{"compound": "MgSb4O9", "space_group": "No. 13", "method": "HSE06", "calculated E_gap [eV]": 3.56}
{"compound": "CrSn(PO4)2", "space_group": "No. 11", "method": "r²SCAN+U", "mean Bader basin volume V_Bader of Cr [Å3]": 10.8, "mean Bader basin volume V_Bader of Sn [Å3]": 10.3, "mean Bader basin volume V_Bader of P [Å3]": 2.8, "mean Bader basin volume V_Bader of O [Å3]": 15.2}
{"compound": "LaCoB", "space_group": "No. 129", "method": "r²SCAN+rVV10", "maximum ρλ over the transport axes [×10⁻¹⁶ Ω m²]": 29.9, "transport spin polarization Pt [%]": 3}
{"compound": "SrxPb1−xSnO3 (x = 0.5)/BaxPb1−xSnO3 (x = 0.5) interface, coherently strained to (001)-oriented KTaO3", "method": "a dielectric-dependent hybrid with spin–orbit coupling", "remark": "this method failed a lab check: barrier for electrons", "Ec(Ba0.5Pb0.5SnO3) - Ec(Sr0.5Pb0.5SnO3) [eV]": -0.585}